Calculated properties

compound, symmetry, method, result
AgAsO₃, R3̄c, PBEsol, volume of the unit cell (hexagonal axes) 432.3 Å³; number of atoms in the cell 30; volume per atom 14.41 Å³
TiW₂C₃, P6₃/mmc, r2SCAN, cell volume V 122.4 Å³; number of formula units Z 2